DFT results

ZnCuP2O7 (P1) was studied in HISS, where its V/N equals 10.9 A^3/atom.